We ran r²SCAN+rVV10 on tetragonal BiGa (space group P4/nmm) and found that its layer strain when freed is -3.1 %, its layer spacing in the crystal is 5.70 Å and its shortest contact between layers is 3.72 Å. We ran r²SCAN+rVV10 on rhombohedral Cl₆Na₂Zr (space group R3̄) and found that its layer strain when freed is 0.0 %, its layer spacing in the crystal is 5.75 Å and its shortest contact between layers is 3.68 Å. When rhombohedral Cl₈La₆Se (space group R3̄) is calculated with r²SCAN+rVV10, the layer strain when freed is -0.8 %, the layer spacing in the crystal is 9.27 Å and the shortest contact between layers is 3.58 Å. We ran r²SCAN+rVV10 on trigonal Br₇SeY₃ (space group P3m1) and found that its layer strain when freed is 0.3 %, its layer spacing in the crystal is 6.30 Å and its shortest contact between layers is 3.90 Å.